DFT results

Compound, Theory, Remark, Result
Im-3m Na(100) on P4/mmm MnPt(001), r2SCAN+rVV10, -, work of separation 1.95 J/m²; shortest distance across 2.87 Å; contact potential -2.49 eV
Fddd InOF(011) on F-43m CdTe(110), r2SCAN+rVV10, -, work of separation 0.55 J/m²; shortest distance across 2.20 Å; interface dipole 0.12 eV
CuScO2(11-20) covered by MgMoN2(10-12), r2SCAN+rVV10, -, work of separation 1.08 J/m²; shortest distance across 2.07 Å; interface dipole 0.759 eV
Cu3Au(111) on YF3(010) (β-YF3 structure), r2SCAN+rVV10, this method failed a lab check: a work of adhesion's change between two substrates, work of separation 0.39 J/m²; work of adhesion (at most twice the metal's surface energy) 0.39 J/m²; contact angle 139 degrees
Fm-3m VN(100) on Fm-3m CaSe(100), r2SCAN+rVV10, this method failed a lab check: work of separation, work of separation 0.609 J/m²
I4/mmm Sr4As2O(001) on I-42d MgGeAs2(110), r2SCAN+rVV10, -, work of separation 0.80 J/m²; shortest distance across 2.33 Å; interface dipole -1.45 eV
LiCoO2(10-14) covered by LiF(100), r2SCAN+rVV10, -, work of separation 1.58 J/m²; shortest distance across 1.96 Å; interface dipole -0.870 eV
Ge(100) covered by TiN(100), r2SCAN+rVV10, this method failed a lab check: work of separation, work of separation 1.15 J/m²
Au(111)/Pb-ended tetragonal perovskite-structured PbTiO3(100) interface, r2SCAN+rVV10, this method failed a lab check: a work of adhesion's change between two substrates, work of separation 0.68 J/m²; work of adhesion (at most twice the metal's surface energy) 0.68 J/m²; contact angle 116 degrees
AlGaN2(010) [wurtzite (10-10)] covered by TiH2(101), r2SCAN+rVV10, this method failed a lab check: work of separation, work of separation 2.31 J/m²
Ca3PN(110) covered by hexagonal C(0001), r2SCAN+rVV10, this method failed a lab check: work of separation, work of separation 0.559 J/m²
Pt2Si(112) covered by Cu3Sn(001), r2SCAN+rVV10, -, work of separation 2.50 J/m²; shortest distance across 2.37 Å; contact potential -0.635 eV
MoSe2(0001) covered by Sb2Te(0001), r2SCAN+rVV10, this method failed a lab check: work of separation, work of separation 0.284 J/m²
InVO4(011) covered by HgF2(100), r2SCAN+rVV10, -, work of separation 1.47 J/m²; shortest distance across 2.08 Å; interface dipole 0.109 eV
I4/mmm In(101) on Fm-3m Ir2P(111), r2SCAN+rVV10, -, work of separation 2.43 J/m²; shortest distance across 2.66 Å; contact potential -1.12 eV
Fd-3m Si(110) on I-42d ZnGeP2(110), r2SCAN+rVV10, -, work of separation 2.80 J/m²; shortest distance across 2.25 Å; interface dipole 0.129 eV